- MgTa3Ru4 (Pmmm): r2SCAN nearest neighbours (Ta–Ru) 2.64 Å, nearest neighbours (Mg–Ru) 2.72 Å
- Hf₂Rh₃In₂ (R3̄m, #166): r2SCAN nearest neighbours (Hf–Rh) 2.66 Å, nearest neighbours (Rh–In) 2.77 Å